* Mg16TcSb7N24 (Pm), no spin: r²SCANh crystal density 4.35 g/cm³
* Cu3Ga3Te4Se2 (C2), Cu vacancy, site 4c at 0.04 0 0.29, in the growth that favours it most: r²SCAN+rVV10 with HSE06 band edges formation energy in the 0 charge state with the Fermi level at the valence band maximum 0.34 eV, formation energy in the -1 charge state with the Fermi level at the valence band maximum 0.37 eV